First-principles data

intermetallic MgAu12Zn6 (R-3, No. 148) was studied in r2SCAN, where its volume equals 16.4 Å³/atom.